Computed values

[r²SCAN] F2 Na5 O6 Sc3 (space group R-3m): volume of the conventional unit cell (hexagonal axes, Z = 3) = 561.6 Å³
[r²SCAN] Al3 Pt1 (space group P4/mmm): volume of the conventional unit cell (4 atoms) = 61.04 Å³
[SevenNet-l3i5+D3(BJ) (machine-learned potential)] As2 O2 S1 (space group P1): volume of the conventional unit cell = 95.40 Å³, number of atoms in the cell = 5
[LAK] Hf1 P1 Si1 Zr1 (space group R3m): volume of the conventional unit cell (hexagonal axes, Z = 3) = 235.0 Å³
[r²SCAN] A15 Nb3Bi: volume of the conventional unit cell = 153.5 Å³, number of atoms in the cell = 8, volume per atom = 19.19 Å³
[HISS] VNb (space group Pmm2) (remark: doubtful: it relaxed to a cell whose proportions differ from the given one's by over 8%): volume of the conventional unit cell = 125.1 Å³, number of atoms in the cell = 8, volume per atom = 15.64 Å³
[PBEsol+D4] As1 Au2 Cl1 (space group R3m): volume of the conventional unit cell (hexagonal axes, 12 atoms) = 262.6 Å³
[r²SCAN] diamond cubic Sn: volume of the conventional unit cell = 282.9 Å³, number of atoms in the cell = 8